DFT results

| crystal | symmetry | system | theory | remark | result | expt. |
|---|---|---|---|---|---|---|
| LaZnGa3(001) | P2_1/m, No. 11 | 11.4 Å film | DFT-PBEsol | - | surface energy 1.0 J/m² | - |
| ilmenite-type CdSnO3 | - | - | DFT (r2SCAN) | - | shear modulus 49.5 GPa; E-modulus 134 GPa; transverse contraction ratio 0.35; density ρ 7.13 g/cm³; bulk modulus B 147 GPa; universal anisotropy index A^U 0.87 | CdSnO3 (perovskite type, Pnma): density 7.615 g/cm³ (X-ray cell volume); CdSnO3 (phase not stated): bulk modulus 185 GPa |
| Sr2CaMoO6 | Pmmn, No. 59 | - | DFT (r2SCAN) | - | energy above the hull (EAH) 63 meV/atom; E_coh per atom 5.70 eV per atom; density ρ 4.76 g/cm³ | - |
| BiAl2Se4 | P4/nnc | at 300 K | r2SCAN+rVV10 | - | median group velocity v_g of the heat carriers in the most thermally resistive direction 1.2 km s⁻¹; median relaxation time τ of the heat carriers in the most thermally resistive direction 54 ps | - |
| sodalite-type Sr4Al6WO16 | I-43m, No. 217 | - | r2SCAN shifted to the HSE06 gap | - | direct optical absorption onset E_onset at 10 μm⁻¹ 6.51 eV; linear absorption coefficient (direct transitions, 589 nm) 0.00 per μm; maximum theoretical PV efficiency for a 0.5-micrometer-thick absorber (direct absorption only) 0.0 % | - |
| NbNi8RhAl2 | P4/mmm, No. 123 | - | DFT (r2SCAN) | - | shear modulus 103 GPa; E-modulus 266 GPa; transverse contraction ratio 0.29; density ρ 8.55 g/cm³; bulk modulus B 214 GPa; universal anisotropy index A^U 0.91 | - |
| MgMn3O(PO4)3 | P2_1/m, No. 11 | - | r2SCAN+U | - | bulk modulus 98 GPa | - |
| CaCu3Ga2Ru2O12 | Pn-3, No. 201 | - | r2SCAN+U | - | η_Q(Ga) 0.00; absolute value of the nuclear quadrupole coupling constant of gallium 2.10 MHz; frequency of the uppermost Ga NQR line 1.05 MHz; Ru-site V_zz -0.90 ×10²¹ V/m²; η_Q(Ru) 0.00; absolute value of the nuclear quadrupole coupling constant of ruthenium 10.0 MHz | - |
| Ta8WRe3Au12 | Pm, No. 6 | - | DFT (r2SCAN) | - | bulk modulus 193 GPa | - |
| NaNi(SO4)F | C2/c | (100) surface | r2SCAN+U | - | surface ionisation energy 7.5 eV | - |
| K4IO5 | I4, No. 79 | - | DFT (r2SCAN) | - | valence-band separation E_v1 − E_v2 within the VBM spin channel 0.75 eV | - |
| A15 V3Ir | - | +1.5% uniaxial strain along [001] | SevenNet-0 (machine-learned potential) | - | strain energy E_s 0.327 meV/atom; uniaxial tensile stress (negative in compression) 0.548 GPa | - |
| Mn4GaGeC2 | P-6m2 | - | DFT (r2SCAN) | - | density of electronic states at ε_F 0.27 per eV per atom | - |
| FeOsO4 | I41md | at 600 K | r2SCAN+U | - | frequency below which phonons contribute 50% of κ_L 74 cm^-1; frequency below which phonons contribute 90% of κ_L 186 cm^-1 | - |
| NbNi2Ga | Fm-3m, No. 225 | on the lattice of VNi2Ga | PET-OMat-S (machine-learned potential) | - | lowest zone-centre optic mode frequency (negative when imaginary) 170.8 cm^-1 | - |
| CdIn4As4S | R3m, No. 160 | sulfur antisite on the arsenic site (SAs), site 3a at 0 0 0.95, in the growth that favours it most | r2SCAN+rVV10 with HSE06 band edges | Its formation energy is below zero at every Fermi level, so either the crystal takes up this defect in bulk, or a competing phase that would limit it isn't listed | defect formation energy at mid-gap -0.34 eV | - |
| Y3Mg3PdZn2 | P-62m, No. 189 | - | DFT (r2SCAN) | metallic, and in good metals electrons carry most of the heat | B/G ratio 2.36; longitudinal wave velocity 4.57 km s⁻¹; transverse acoustic velocity 2.38 km s⁻¹; average acoustic velocity 2.66 km s⁻¹; Debye temperature 281 K; minimum lattice thermal conductivity 0.65 W/m-K | - |
| Y2MgNi16(10-11) | R3m, No. 160 | - | DFT (r2SCAN) | - | surface energy 2.0 J/m² | - |
| Mg5TiZn6 | Cmmm, No. 65 | - | DFT (r2SCAN) | - | Ti-site V_zz 1.64 ×10²¹ V/m²; η_Q(Ti) 0.78; absolute value of the nuclear quadrupole coupling constant of titanium 9.79 MHz; frequency of the uppermost Ti NQR line 1.96 MHz | - |
| Zr2Ni3AuAl2 | P3m1, No. 156 | - | DFT (r2SCAN) | - | average Zr Bader charge 1.68 e; average Ni Bader charge -1.50 e; average Au Bader charge -2.01 e; average Al Bader charge 1.58 e | - |
| CaIr(BO3)2 | R-3, No. 148 | - | DFT (r2SCAN) | - | electron occupation of the 5d subshell per iridium atom 6.7; Ir 5d-band center vs. VBM (occupied states) -2.98 eV; electron occupation of the 2p subshell per boron atom 1.0; B 2p-band center vs. VBM (occupied states) -5.98 eV; electron occupation of the 2p subshell per oxygen atom 5.0; O 2p-band center vs. VBM (occupied states) -4.42 eV | - |
| Zn4O(AsO4)2 | P21/c | Mo on As's site, site 4e at 0.34 0.5 0.73 | r2SCAN with HSE06 band edges | further charges may be stable | PL FWHM (300 K, hole capture, initial charge 0) 0.67 eV | - |
| Ba3Bi2(PO4)4 | C2/c, No. 15 | fluorine substituting for oxygen (FO), site 8f at 0.07 0.09 0.05 | r2SCAN with HSE06 band edges | - | PL FWHM (300 K, hole capture, initial charge 0) 0.75 eV | - |
| TaNb5Sb2 | P-4m2 | - | DFT (r2SCAN) | - | absolute value of the nuclear quadrupole coupling constant of antimony 12.0 MHz; frequency of the uppermost Sb NQR line 3.24 MHz | - |
| β-FeP4 | C2/c, No. 15 | - | r2SCAN + spin-orbit coupling | The undoped crystal's own electrons and holes change the coefficient by 10 μV/K or more up to 10¹⁸ per cm³ at 900 K, and the second set's often at heavier doping and lower temperature too. Those values hang on the gap, and on giving electrons and holes the same relaxation time. r2SCAN usually makes a gap too narrow | intrinsic σ/τ along the most conductive axis at 600 K 0.00047 ×10¹⁸ per Ω m s; intrinsic σ/τ along the most conductive axis at 900 K 0.027 ×10¹⁸ per Ω m s; σ/τ (no doping, second principal direction, T = 600 K) 0.00030 ×10¹⁸ per Ω m s; σ/τ (no doping, second principal direction, T = 900 K) 0.020 ×10¹⁸ per Ω m s; undoped conductivity-to-relaxation-time ratio in the third most conductive principal direction at 600 K 0.00021 ×10¹⁸ per Ω m s; undoped conductivity-to-relaxation-time ratio in the third most conductive principal direction at 900 K 0.015 ×10¹⁸ per Ω m s | - |
| PN2F5 | P1 | - | rev-vdW-DF2 | - | atomic volume 17 Å3/atom | - |
| Cu2P3O9 | Cmcm, No. 63 | - | DFT (r2SCAN) | - | μ_Cu 0.41 μ_B | - |
| W2TeS3 | P3m1 | (10-13) surface | r2SCAN+rVV10 | may be polar | surface energy 1.1 J/m² | - |
| Rb4SrNp3O12 | Im-3m, No. 229 | - | r2SCAN+U | - | average Rb Bader charge 0.85 e; average Sr Bader charge 1.65 e; average Np Bader charge 2.83 e; average O Bader charge -1.13 e | - |
| Ba3CuNb2O9 | C2/m, No. 12 | - | hybrid DFT (HSE06) | - | electronic contribution to the dielectric constant 4.61; refractive index 2.15; Δn 0.052; below-gap reflectance 0.133; electronic polarizability 26.8 Å³ per formula unit | - |
| HfOS(111) | P2_13, No. 198 | terminated by 3 S, with 3 Hf beneath, from the bulk band edges | DFT (r2SCAN) | - | surface ionisation energy 7.2 eV | - |
| K2SiS3 | C2/m, No. 12 | - | PET-MAD-S 1.6 (machine-learned potential) | - | lowest zone-centre optic mode frequency (negative when imaginary) 38.60 cm^-1 | - |